First-principles data

[HSE06 hybrid DFT] non-crystalline silicon-nitrogen (42.9 at.% Si and 57.1 at.% N), thallium dopant on a silicon site (remark: this method missed its lab check in oxides; a learned potential made the glass; only 3 of 6 sites gave a value; often inside a band): standard deviation over sites of the vertical level above valence band (charge -1 to -2) = 0.36 eV
[HSE06 hybrid DFT] non-crystalline Si–N–O (40 at.% Si, 40 at.% N and 20 at.% O), platinum dopant on a silicon site (remark: this method missed its lab check in oxides; a learned potential made the glass; only 3 of 6 sites gave a value): standard deviation over sites of the vertical level above valence band (charge +1 to 0) = 1.00 eV